formula & symmetry & system & method & remark & result \\
\hline
tetragonal AlCu₂Ti & P4/mmm, no. 123 & - & HISS & without LO-TO splitting & top zone-centre optical mode 282 1/cm \\
hexagonal NbS & P6̄m2, no. 187 & -2% biaxial strain in the (10-10) plane & rev-vdW-DF2 & without LO-TO splitting & top zone-centre optical mode 381 1/cm \\
monoclinic Pd₃LaAs₂ & C2/m, no. 12 & - & r2SCAN & - & unscreened plasma frequency 2.37 eV; rms Fermi velocity ⟨v_F²⟩^(1/2) 3.08 ×10⁵ m/s; ρ0λ product 28.9 ×10⁻¹⁶ Ω m²; minimum plasma frequency 1.67 eV; max. plasma freq. 2.90 eV; ρλ along the most favorable axis 20.7 ×10⁻¹⁶ Ω m² \\
monoclinic MnCaF₆ & C2/m, no. 12 & - & r2SCAN+U & has imaginary modes; without LO-TO splitting & top zone-centre optical mode 642 1/cm \\